Simulation summary

With r²SCAN+U, we obtain for VCd2SbO6 [P2_1/c] a G of 71 GPa and a modulus of elasticity in tension of 190 GPa. Calculations on Sr7H12Cl2 [P-6] with r2SCAN yield a maximum longitudinal piezoelectric stress coefficient of 0.12 C m⁻², a maximum longitudinal piezoelectric strain coefficient of 2.1 pC/N, a maximum shear piezoelectric response d_shear of 4.3 pC/N, a magnitude of the hydrostatic piezoelectric strain constant of 0.0 pC/N, a longitudinal piezoelectric g constant maximised over direction of 26.1 mV m/N and a maximum piezoelectric coupling k² for the thickness mode of 0.2 %. With GW (G0W0 from HSE06), we obtain for kesterite SnZnAg2Te4 (+2.25% equibiaxial strain in (001), other strain components zero) a calculated electronic band gap of 0.89 eV. With r²SCAN+rVV10, we obtain for UAc2Cs2S6 [C2/m] a calculated electronic band gap of 0.84 eV.